First-principles data

[r2SCAN meta-GGA] Zn2Pt4Hf3 in C2/m, #12: Im ε_inter at ħω = 0.5 eV = 67, Im ε_inter at ħω = 0.75 eV = 47, Im ε_inter at ħω = 1 eV = 37, Im ε_inter at ħω = 1.25 eV = 31, Im ε_inter at ħω = 1.5 eV = 25, Im ε_inter at ħω = 2 eV = 15
[r2SCAN+rVV10] Ge18Sb24S58 glass (remark: a learned potential made the glass; its conductivities tend to be high): Cahill-Watson-Pohl minimum thermal conductivity at T = 300 K = 0.33 W/(m K), high-temperature minimum thermal conductivity (Cahill model) = 0.34 W/(m K), longitudinal acoustic velocity = 2.63 km s⁻¹, vT = 1.44 km s⁻¹
[r2SCAN meta-GGA] Bi2ZnPd9 in P4/mmm, #123: average Bader volume per Pd atom = 16.4 Å3, average Bader volume per Zn atom = 11.7 Å3, average Bader volume per Bi atom = 18.4 Å3
[r2SCAN+U+rVV10] C4H8K2N4NiO10 in P21/c, #14: average Bader volume per K atom = 19.0 Å3, average Bader volume per Ni atom = 11.4 Å3, average Bader volume per C atom = 5.1 Å3, average Bader volume per O atom = 15.5 Å3, average Bader volume per N atom = 10.7 Å3, average Bader volume per H atom = 1.6 Å3
[r2SCAN+rVV10] ZrI2 in P63/mmc, #194: net spin moment = 0.00 μB/atom
[r2SCAN+rVV10] C2H12F5N6Sb in C2/m, #12: density-of-states mass of conduction electrons = 1.6 m₀, effective density of states for electrons at T = 300 K = 5.2e+19 per cm³, ΔE to next CB = 0.36 eV, effective mass of a hole (m*h) = 11 m₀, mdh* = 11 m₀, valence band effective density of states Nv at 300 K = 8.9e+20 per cm³
[r2SCAN with hybrid band edges] a-Al0.9In0.1O1.5 on a GaN substrate (remark: a learned potential made the glass): valence-edge offset (barrier for holes from GaN into Al0.9In0.1O1.5) = 1.543 eV
[r2SCAN meta-GGA] Zn2VIO7 in Pc: bulk modulus K = 79 GPa
[r2SCAN with HSE06's shift] Hf0.5Sc0.35Al0.15O0.7N0.7 glass (remark: a learned potential made the glass): computed Tauc optical gap = 3.47 eV, refractive index at a wavelength of 633 nm = 2.382
[r2SCAN meta-GGA] HfSb2 in P4/nmm, #129: average QTAIM charge of Hf = 1.52 e, average QTAIM charge of Sb = -0.76 e
[r2SCAN meta-GGA] In6Ni6Sr in Immm, #71: density of states at the Fermi energy = 0.58 per eV per atom
[HSE06 hybrid DFT] AuSbTe in C2/c, #15, (110) slab, thickness t = 12.6 Å: surface electron affinity (EA) = 4.28 eV
[r2SCAN meta-GGA] cubic perovskite MnRbF3: a-axis lattice constant = 4.234 Å; vs observed: a = 4.25 Å (cubic, X-ray diffraction)
[r2SCAN+D3(BJ)+SOC] Nb5Ba2O9 in P4/mmm, #123, biaxially strained by +1.5% in the (100) plane: computed bandgap energy = 0.00 eV
[r2SCAN meta-GGA] Mg2SeO3F2 in Pnma, #62, at T = 600 K: third-order force as a percentage of the second-order force for classical thermal displacements = 21, % of heat-carrying phonon scattering from 4ph processes = 8, off-diagonal contribution to lattice thermal conductivity in percent = 23
[r2SCAN+rVV10] Sn2InBiTe5 in Cmc21, #36: computed bandgap energy = 0.95 eV